Simulation summary

Crystal & Space group & Case & Theory & Remark & Binding energy of an extra aluminum atom to the host lattice [eV] \\
\hline
Fe$_7$Ni$_5$ & Cmmm & $\mathrm{Al_{i}}$ & r2SCAN & with one Fe atom pushed out of its site, with the framework broken & -2.52 \\